First-principles data

monoclinic Cu2(AsO4)Cl [P21/m]
functional: r2SCAN+U
field gradient Vzz (As): -5.34 ×10²¹ V/m²
field gradient's asymmetry (As): 0.03
quadrupole coupling size (As): 40.2 MHz
highest NQR line (As): 20.1 MHz
field gradient Vzz (Cl): -7.14 ×10²¹ V/m²
field gradient's asymmetry (Cl): 0.63

Cs2Zn3GeAs4 [C222]
functional: r2SCAN+rVV10
field gradient Vzz (Cs): -5.23 ×10²¹ V/m²
field gradient's asymmetry (Cs): 0.16
quadrupole coupling size (Cs): 0.434 MHz
highest NQR line (Cs): 0.093 MHz
field gradient Vzz (Ge): -2.51 ×10²¹ V/m²
field gradient's asymmetry (Ge): 0.00

monoclinic Mg2AgAu2 [C2/m]
functional: r2SCAN
field gradient Vzz (Mg): 0.30 ×10²¹ V/m²
field gradient's asymmetry (Mg): 0.02
quadrupole coupling size (Mg): 1.45 MHz
highest NQR line (Mg): 0.434 MHz
field gradient Vzz (Ag): -6.26 ×10²¹ V/m²
field gradient's asymmetry (Ag): 0.43

hexagonal SrInSn [P-6m2]
functional: r2SCAN
field gradient Vzz (Sr): 1.69 ×10²¹ V/m²
field gradient's asymmetry (Sr): 0.00
quadrupole coupling size (Sr): 12.5 MHz
highest NQR line (Sr): 2.08 MHz
field gradient Vzz (In): -1.37 ×10²¹ V/m²
field gradient's asymmetry (In): 0.00

tetragonal BaRh4B4 [P42/n]
functional: r2SCAN
field gradient Vzz (Ba): 16.5 ×10²¹ V/m²
field gradient's asymmetry (Ba): 0.00
quadrupole coupling size (Ba): 94.4 MHz
highest NQR line (Ba): 47.2 MHz
field gradient Vzz (Rh): 2.77 ×10²¹ V/m²
field gradient's asymmetry (Rh): 0.76

orthorhombic Y2AuGa [Amm2]
functional: r2SCAN
field gradient Vzz (Ga): 4.84 ×10²¹ V/m²
field gradient's asymmetry (Ga): 0.46
quadrupole coupling size (Ga): 20.0 MHz
highest NQR line (Ga): 10.3 MHz

DyNi4P2 [P42/mnm]
functional: r2SCAN
field gradient Vzz (Ni): -1.59 ×10²¹ V/m²
field gradient's asymmetry (Ni): 0.22
quadrupole coupling size (Ni): 6.23 MHz
highest NQR line (Ni): 3.14 MHz
field gradient Vzz (P): 2.54 ×10²¹ V/m²
field gradient's asymmetry (P): 0.74

tetragonal NH4KI2 [I41/amd]
functional: r2SCAN
field gradient Vzz (I): 1.45 ×10²¹ V/m²
field gradient's asymmetry (I): 0.25
quadrupole coupling size (I): 24.1 MHz
highest NQR line (I): 7.15 MHz

orthorhombic Fe2Co2Pt3 [Cmmm]
functional: r2SCAN
field gradient Vzz (Fe): 2.87 ×10²¹ V/m²
field gradient's asymmetry (Fe): 0.07
field gradient Vzz (Co): 5.68 ×10²¹ V/m²
field gradient's asymmetry (Co): 0.20
quadrupole coupling size (Co): 57.6 MHz
highest NQR line (Co): 12.3 MHz

monoclinic Ag2AlCr2S6 [C2/m]
functional: r2SCAN
field gradient Vzz (Cr): 3.07 ×10²¹ V/m²
field gradient's asymmetry (Cr): 0.46
quadrupole coupling size (Cr): 11.1 MHz
highest NQR line (Cr): 5.76 MHz

tetragonal Ag2HgSiTe4 [I-42m]
functional: r2SCAN+rVV10
field gradient Vzz (Ag): -2.52 ×10²¹ V/m²
field gradient's asymmetry (Ag): 0.00
field gradient's asymmetry (Si): 0.00
field gradient Vzz (Te): 39.7 ×10²¹ V/m²
field gradient's asymmetry (Te): 0.74

monoclinic Li4Cd [C2/m]
functional: r2SCAN
field gradient Vzz (Cd): 1.86 ×10²¹ V/m²
field gradient's asymmetry (Cd): 0.07

triclinic C9H7Cl2NO [P-1]
functional: r2SCAN+rVV10
field gradient Vzz (O): 14.9 ×10²¹ V/m²
field gradient's asymmetry (O): 0.63
quadrupole coupling size (O): 9.19 MHz
highest NQR line (O): 2.59 MHz
field gradient Vzz (N): 2.48 ×10²¹ V/m²
field gradient's asymmetry (N): 0.09

tetragonal La2ScPd2 [P4/mbm]
functional: r2SCAN
field gradient Vzz (La): -6.30 ×10²¹ V/m²
field gradient's asymmetry (La): 0.50
quadrupole coupling size (La): 31.4 MHz
highest NQR line (La): 6.55 MHz
field gradient Vzz (Sc): 1.05 ×10²¹ V/m²
field gradient's asymmetry (Sc): 0.00

orthorhombic Ca5Au2Ge2 [Cmce]
functional: r2SCAN
field gradient Vzz (Ge): 9.43 ×10²¹ V/m²
field gradient's asymmetry (Ge): 0.69
quadrupole coupling size (Ge): 44.7 MHz
highest NQR line (Ge): 7.15 MHz

Bi2MgTe4 [R-3m]
functional: r2SCAN+rVV10
field gradient Vzz (Bi): 1.81 ×10²¹ V/m²
field gradient's asymmetry (Bi): 0.00
quadrupole coupling size (Bi): 18.5 MHz
highest NQR line (Bi): 3.09 MHz
field gradient Vzz (Mg): 0.101 ×10²¹ V/m²
field gradient's asymmetry (Mg): 0.00

hexagonal ThTiSi3 [P63/mmc]
functional: r2SCAN
field gradient Vzz (Th): 1.43 ×10²¹ V/m²
field gradient's asymmetry (Th): 0.00
quadrupole coupling size (Th): 108 MHz
highest NQR line (Th): 32.3 MHz
field gradient Vzz (Ti): -2.73 ×10²¹ V/m²
field gradient's asymmetry (Ti): 0.00

tetragonal C12H36Br2P4Tc [I-42m]
functional: r2SCAN+rVV10
field gradient Vzz (Br): 31.1 ×10²¹ V/m²
field gradient's asymmetry (Br): 0.20
quadrupole coupling size (Br): 232 MHz
highest NQR line (Br): 117 MHz

triclinic Sr4ZnIr3O12 [P-1]
functional: r2SCAN
field gradient Vzz (Zn): 0.59 ×10²¹ V/m²
field gradient's asymmetry (Zn): 0.85
quadrupole coupling size (Zn): 1.74 MHz
highest NQR line (Zn): 0.472 MHz

monoclinic LaCe2AcN4 [P2/m]
functional: r2SCAN
field gradient Vzz (La): -9.10 ×10²¹ V/m²
field gradient's asymmetry (La): 0.45
quadrupole coupling size (La): 45.3 MHz
highest NQR line (La): 9.52 MHz
field gradient Vzz (Ac): -21.0 ×10²¹ V/m²
field gradient's asymmetry (Ac): 0.54

RbCdSbI6 [P312]
functional: r2SCAN+rVV10
field gradient Vzz (Rb): -1.08 ×10²¹ V/m²
field gradient's asymmetry (Rb): 0.00
quadrupole coupling size (Rb): 3.49 MHz
highest NQR line (Rb): 1.74 MHz
field gradient Vzz (Cd): -0.40 ×10²¹ V/m²
field gradient's asymmetry (Cd): 0.00

monoclinic FrAg2F7 [C2/c]
functional: r2SCAN
field gradient Vzz (Fr): -5.85 ×10²¹ V/m²
field gradient's asymmetry (Fr): 0.75
field gradient Vzz (Ag): -24.4 ×10²¹ V/m²
field gradient's asymmetry (Ag): 0.05

TiTaP2 [P-3m1]
functional: r2SCAN
field gradient Vzz (Ti): -3.44 ×10²¹ V/m²
field gradient's asymmetry (Ti): 0.00
quadrupole coupling size (Ti): 20.6 MHz
highest NQR line (Ti): 4.41 MHz
field gradient Vzz (Ta): -19.8 ×10²¹ V/m²
field gradient's asymmetry (Ta): 0.00

rhombohedral Sr2Pt3Cu [R-3m]
functional: r2SCAN
field gradient Vzz (Sr): -0.57 ×10²¹ V/m²
field gradient's asymmetry (Sr): 0.00
quadrupole coupling size (Sr): 4.21 MHz
highest NQR line (Sr): 0.701 MHz
field gradient Vzz (Cu): -5.24 ×10²¹ V/m²
field gradient's asymmetry (Cu): 0.00

triclinic C10H7ClN4O7 [P-1]
functional: r2SCAN+rVV10
field gradient Vzz (Cl): 38.9 ×10²¹ V/m²
field gradient's asymmetry (Cl): 0.20
quadrupole coupling size (Cl): 76.9 MHz
highest NQR line (Cl): 38.7 MHz

orthorhombic SrNiZn2Ga [Imm2]
functional: r2SCAN
field gradient Vzz (Sr): -1.72 ×10²¹ V/m²
field gradient's asymmetry (Sr): 0.72
quadrupole coupling size (Sr): 12.7 MHz
highest NQR line (Sr): 2.03 MHz
field gradient Vzz (Ni): 1.05 ×10²¹ V/m²
field gradient's asymmetry (Ni): 0.89

trigonal CsRh(SeO4)2 [P-3]
functional: r2SCAN
field gradient Vzz (Cs): 5.67 ×10²¹ V/m²
field gradient's asymmetry (Cs): 0.00
quadrupole coupling size (Cs): 0.471 MHz
highest NQR line (Cs): 0.101 MHz
field gradient Vzz (Rh): -3.24 ×10²¹ V/m²
field gradient's asymmetry (Rh): 0.00

hexagonal Hf3Ti3CoTe2 [P-62m]
functional: r2SCAN
field gradient Vzz (Te): -6.18 ×10²¹ V/m²
field gradient's asymmetry (Te): 0.00

rhombohedral MgTeF6 [R-3]
functional: r2SCAN
field gradient Vzz (Mg): -0.142 ×10²¹ V/m²
field gradient's asymmetry (Mg): 0.00
quadrupole coupling size (Mg): 0.684 MHz
highest NQR line (Mg): 0.205 MHz
field gradient Vzz (Te): -1.27 ×10²¹ V/m²
field gradient's asymmetry (Te): 0.00

BaNdMn2O5 [P4/mmm]
functional: r2SCAN+U
field gradient Vzz (Ba): 9.13 ×10²¹ V/m²
field gradient's asymmetry (Ba): 0.00
quadrupole coupling size (Ba): 52.1 MHz
highest NQR line (Ba): 26.1 MHz
field gradient Vzz (Mn): 0.18 ×10²¹ V/m²
field gradient's asymmetry (Mn): 0.00

tetragonal ordered Hf0.5Ti0.5NiCuGa [P-4m2]
functional: r2SCAN
field gradient Vzz (Cu): -0.59 ×10²¹ V/m²
field gradient's asymmetry (Cu): 0.77
quadrupole coupling size (Cu): 3.16 MHz
highest NQR line (Cu): 1.73 MHz

monoclinic K3Sr2SbO6 [C2/m]
functional: r2SCAN
field gradient Vzz (Sr): 10.8 ×10²¹ V/m²
field gradient's asymmetry (Sr): 0.04
quadrupole coupling size (Sr): 79.5 MHz
highest NQR line (Sr): 13.3 MHz
field gradient Vzz (Sb): 1.10 ×10²¹ V/m²
field gradient's asymmetry (Sb): 0.53